DFT results

- thortveitite-type Tm2Si2O7: DFT (PBE) mass density 5.91 g/cc, decomposition energy (negative if stable) -20 meV/atom [observed: density 5.91 g/cm³ (type C (monoclinic), powder, X-ray density)]
- orthorhombic K4CrAgP2 (Pmma, No. 51): r²SCAN+rVV10 enthalpy of formation -0.34 eV/atom
- CsCl-type LiAg (Pm-3m): DFT (r2SCAN) mass density 6.14 g/cc, decomposition energy (negative if stable) 11 meV/atom, E_coh per atom 2.38 eV/atom, density of states at the Fermi energy 0.28 per eV per atom [observed: density 5.99 g/cm³ (CsCl type)]
- reidite (ZrSiO4) (I41/a, No. 88): PET-OMAD-S (machine-learned potential) compression modulus 235 GPa [observed: ZrSiO4 (phase not stated): bulk modulus 228 GPa]